First-principles data

Q: What does r2SCAN give for Ba$_{2}$CdH$_{6}$O$_{16}$P$_{4}$ [P2$_{1}$/c]?
A: The Pugh's ratio B/G is 2.38, the longitudinal speed of sound is 4.95 km/s, the shear wave velocity is 2.57 km/s, the mean sound velocity v$_{m}$ is 2.87 km/s, the Debye characteristic temperature is 378 K and the theoretical minimum κ$_{L}$ is 1.1 W/m-K.

Task: estimate the r2SCAN result for Zr3Al [Pm-3m].
Answer: formation energy -0.31 eV/atom

Q: What does r2SCAN give for Sc2MnPtC [P4/mmm]?
A: The principal component of the electric field gradient at the scandium site is -9.14 ×10²¹ V/m², the EFG asymmetry parameter η at the Sc site is 0.22, the Sc NQCC (absolute value) is 48.6 MHz, the maximum scandium nuclear quadrupole resonance (NQR) frequency is 10.4 MHz, the principal component of the electric field gradient at the manganese site is -16.1 ×10²¹ V/m² and the EFG asymmetry parameter η at the Mn site is 0.02.

Task: estimate the r²SCAN+U result for BaMnTaO5 [P-1].
Answer: largest local moment 3.34 μ_B, saturation magnetisation μ_0M_s 0.00 T and E(lowest non-FM order) − E(FM) -13 meV per magnetic atom

Q: What does HSE06 give for the (100) surface of YNbSi [I4/mmm] (3.9 Å film)?
A: The vacuum work function is 3.28 eV.

Task: estimate the HSE06 with spin–orbit coupling result for conduction electrons in AlGaMgSeTe$_{3}$ [P1].
Answer: maximum PF/τ at 300 K 4.5 ×10¹⁰ W/(m K² s), maximum PF/τ at 600 K 16 ×10¹⁰ W/(m K² s) and maximum PF/τ at 900 K 30 ×10¹⁰ W/(m K² s)

Task: estimate the PBEsol result for ScTi [P$\bar{3}$m1] (SL with (m, n) = (2, 2)).
Answer: bulk modulus K 78 GPa

Q: What does r2SCAN give for AlNi$_{6}$Zr [P4/mmm] (+3% isotropic strain within the (110) plane)?
A: The lowest Γ-point phonon frequency excluding acoustic modes (imaginary reported as negative) is 128.1 cm-1.

Task: estimate the r²SCAN with HSE06 band edges result for Ge vacancy in Ca2Mg2GeSi [P4mm] (remark: further charges may be stable).
Answer: ε(+1/+2) − E$_{v}$ 0.45 eV, E$_{c}$ − ε(+1/+2) 0.04 eV, ε(0/+1) − E$_{v}$ 0.48 eV and E$_{c}$ − ε(0/+1) 0.01 eV

Task: estimate the r2SCAN result for Mg2PbGeN4 [Pmn21] (remark: doubtful).
Answer: low-frequency dielectric constant 11.2

Task: estimate the PBEsol result for BiK$_{2}$LaS$_{4}$ [P2/m].
Answer: elastic Debye temperature θ$_{D}$ 261.0 K

Task: estimate the r²SCAN, for the best-conducting or the mean polarisation result for MoSi2-type Hf2Cu [I4/mmm] (remark: above a zero of ε1 at 0.82 eV that is too damped to count).
Answer: energy of the lowest-lying plasmon mode for the most conducting or the mean polarization 15.79 eV

Task: estimate the r²SCAN+rVV10 result for NpH$_{3}$CPO$_{5}$ [P$\bar{1}$].
Answer: Pugh's ratio B/G 1.67, longitudinal speed of sound 3.40 km/s, shear wave velocity 1.96 km/s, mean sound velocity v$_{m}$ 2.18 km/s, Debye characteristic temperature 276 K and theoretical minimum κ$_{L}$ 0.74 W/m-K

Task: estimate the r2SCAN result for molybdenum(VI) oxide (MoO$_{3}$) [Pnma].
Answer: vibrational frequency with the highest IR intensity 146 cm-1, intensity of the strongest IR band 2748 km/mol, total infrared intensity 8752 km/mol and highest polar LO phonon frequency 1019 cm-1

Task: estimate the AMSET (on r²SCAN's bands) result for AsS2 [P21].
Answer: electron mobility (μ$_{e}$) in the PD 40.1 cm²/(V s) and μ$_{h}$ (photodiode) 26.3 cm²/(V s)

Task: estimate the r2SCAN result for the neutral H vacancy in calcium dihydrogen diphosphate (CaH$_{2}$P$_{2}$O$_{7}$) [C2/c] (hydrogen-rich environment).
Answer: energy of formation with atoms fixed at their unrelaxed positions 3.27 eV and change in net magnetic moment 1 μ_B